| Crystal | Space group | System | Functional | Result |
|---|---|---|---|---|
| C11H24Cl6Ga2Te2 | P-1, no. 2 | - | HSE06+D3 | longest C bond length in the first coordination shell 1.519 angstrom |
| C3Se8 | P-1, no. 2 | at 2 GPa | r2SCAN+D3(BJ) | longest C bond length in the first coordination shell 1.860 angstrom; change in cell volume -9.622 % |